DFT results

With SevenNet-0 (machine-learned potential), we obtain for Mo2VTa [C2/m] a cell volume (8 atoms) of 128.1 Å³. Calculations on Co2MgCa2 [Immm] with PBEsol yield a unit cell volume of 198.6 Å³ and a number of formula units Z of 2. With optPBE-vdW, we obtain for ZrMoW2N2 [Amm2] a conventional cell volume (12 atoms) of 162.1 Å³. With MACE-MPA-0 (machine-learned potential), we obtain for In2AgLi [Fm-3m] a volume of the unit cell (16 atoms) of 327.7 Å³. Calculations on B2Al2P3Sb [Amm2] with PBEsol yield a unit cell volume of 278.3 Å³ and a number of atoms in the cell of 16. With r2SCAN+rVV10, we obtain for Sn3ZnO4 [Pmm2] a unit cell volume (Z = 1) of 135.4 Å³. With PBEsol, we obtain for AuNb5 [C2/m] a conventional cell volume (12 atoms) of 209.7 Å³. With PET-OMat-S (machine-learned potential), we obtain for Ga5FeLa [P4/mmm] (remark: not the ground state) a volume of the conventional unit cell (Z = 1) of 133.7 Å³ and a volume per atom of 19.09 Å³. With r2SCAN+rVV10, we obtain for HfSnSe3 [Pnma] a unit cell volume (Z = 4) of 536.8 Å³. Calculations on Ti2TaNbO8 [Pm] with SevenNet-l3i5 (machine-learned potential) yield a conventional cell volume of 138.5 Å³, a number of atoms in the cell of 12 and a volume per atom of 11.54 Å³. With r2SCAN, we obtain for Fe3CrAs4 [P-42m] a cell volume of 170.5 Å³ and a number of formula units Z of 1. Calculations on Re2W2S7Te [Pm] with r2SCAN+D3(BJ) yield a volume of the unit cell of 223.6 Å³ and a number of formula units Z of 1. With r2SCAN, we obtain for FeRuHfGe [F-43m] a unit-cell volume (Z = 4) of 225.7 Å³ and a volume per atom of 14.11 Å³. With r2SCAN+rVV10, we obtain for otavite (CdCO3) [R-3c] a unit-cell volume (hexagonal axes, Z = 6) of 339.9 Å³. Calculations on W3Ti5C8 [R-3m] with r2SCAN yield a cell volume (hexagonal axes) of 486.2 Å³, a number of formula units Z of 3 and a volume per atom of 10.13 Å³. Calculations on PdVTi2 [P4/mmm] with r2SCAN yield a cell volume V (4 atoms) of 61.48 Å³. Calculations on In2AsPO6 [R3m] with r2SCAN yield a unit cell volume (hexagonal axes) of 466.5 Å³ and a number of formula units Z of 3. Calculations on KSnAs [P3m1] with r2SCAN yield a unit cell volume of 95.59 Å³ and a number of formula units Z of 1. Calculations on PtRhRuW [Pmmm] with SOGGA yield a unit cell volume (4 atoms) of 56.39 Å³. With MACE-MPA-0+D3(BJ) (machine-learned potential), we obtain for ordered Si0.5Ge0.5O2 [Cm] a unit-cell volume of 394.5 Å³ and a number of atoms in the cell of 24. With MACE-MPA-0 (machine-learned potential), we obtain for WTa5N3 [Cm] a volume of the unit cell (18 atoms) of 240.8 Å³. Calculations on Co4Fe3 [R-3m] with r2SCAN yield a unit cell volume (hexagonal axes) of 237.9 Å³ and a number of atoms in the cell of 21. With PBEsol, we obtain for ZrScN2 [P4/mmm] a unit-cell volume (4 atoms) of 45.78 Å³. With r2SCAN, we obtain for Al2Ga2Pt3Pd [P21] a unit-cell volume of 234.2 Å³ and a number of formula units Z of 2.